First-principles data

Compound	Space group	Functional	Largest altermagnetic splitting [eV]	Mean altermagnetic splitting [eV]	Lead of the best altermagnetic order over the best other [meV per magnetic atom]
OsTi2O6	P2_1/c, No. 14	r2SCAN+U	0.45	0.086	0.0